Calculated properties

At the r2SCAN+SOC level, Al5P2AsSb2 [I-4m2] shows a volume of the conventional unit cell of 486.0 Å³ and a number of formula units Z of 2.
According to SevenNet-l3i5 (machine-learned potential), antiperovskite Y3AlC has a volume of the conventional unit cell (Z = 1) of 117.1 Å³ and a volume per atom of 23.43 Å³.
According to GGA-PBEsol, CsRbH2Cl4 [I422] has a volume of the conventional unit cell of 435.4 Å³ and a number of formula units Z of 2.
At the GGA-PBE level, cubic perovskite AgMgF3 [Pm-3m] shows a volume of the conventional unit cell (5 atoms) of 63.40 Å³.
According to r²SCAN, tetragonal MgOs2O6 [No. 136] has a volume of the conventional unit cell (18 atoms) of 194.4 Å³ and a volume per atom of 10.80 Å³.
At the SCAN level, B2 NbRu shows a volume of the conventional unit cell of 31.46 Å³, a number of atoms in the cell of 2 and a volume per atom of 15.73 Å³.
According to PET-OMat-S (machine-learned potential), hexagonal Pd2TiNiGe2 [No. 187] has a volume of the conventional unit cell (Z = 1) of 88.68 Å³.
According to r²SCAN, orthorhombic La2In [No. 65] has a volume of the conventional unit cell of 388.6 Å³, a number of atoms in the cell of 12 and a volume per atom of 32.38 Å³.
According to HSE06+D3, monoclinic C8H7SbS2 [No. 4] has a volume of the conventional unit cell (36 atoms) of 508.1 Å³.
At the r2SCAN+rVV10 level, orthorhombic Rb2CuPd2S4 [No. 63] shows a volume of the conventional unit cell of 855.0 Å³ and a number of formula units Z of 4.
At the r²SCAN level, tetragonal Ti2Ta4Ni3 [No. 140] shows a volume of the conventional unit cell of 545.8 Å³ and a number of atoms in the cell of 36.
According to SCAN+rVV10, cubic Mg6Al2N [No. 225] has a volume of the conventional unit cell of 644.2 Å³ and a number of formula units Z of 4.
At the r2SCAN+U level, monoclinic Al2Ti3O5 [No. 12] shows a volume of the conventional unit cell (20 atoms) of 211.8 Å³.
According to GGA-PBE, tetragonal La3BiAl2O9 [No. 123] has a volume of the conventional unit cell of 199.9 Å³ and a number of atoms in the cell of 15.
According to r2SCAN+rVV10, tetragonal Fr2PbBr2Cl2 [No. 139] has a volume of the conventional unit cell (14 atoms) of 575.3 Å³.
At the HISS level, monoclinic W2Mo2NbCrC6 [No. 8] shows a volume of the conventional unit cell (24 atoms) of 239.1 Å³.
At the r²SCAN level, triclinic Ir4Al5 [No. 2] shows a volume of the conventional unit cell (Z = 1) of 129.4 Å³.
According to MACE-MPA-0 (machine-learned potential), Ag3Au5 [Amm2] has a volume of the conventional unit cell of 288.3 Å³ and a number of atoms in the cell of 16.
According to HSE, hexagonal SrZnGa [No. 194] (remark: doubtful: it relaxed to a cell whose proportions differ from the given one's by over 8%) has a volume of the conventional unit cell (Z = 2) of 150.5 Å³ and a volume per atom of 25.09 Å³.
According to PET-MAD-S 1.6 (machine-learned potential), NaCl-type lanthanum arsenide has a volume of the conventional unit cell (8 atoms) of 232.8 Å³.
According to r2SCAN+U, LiMnGe2O6 [C2/c] has a volume of the conventional unit cell (40 atoms) of 429.2 Å³.
According to r2SCAN+D3(BJ), monoclinic TiAsSe4 [No. 10] has a volume of the conventional unit cell (Z = 1) of 136.4 Å³.
According to DFT-LDA, monoclinic AuSbO4 [No. 15] has a volume of the conventional unit cell (24 atoms) of 380.7 Å³.
According to r2SCAN+rVV10, triclinic Hf3Cl10 [No. 2] has a volume of the conventional unit cell (13 atoms) of 358.2 Å³.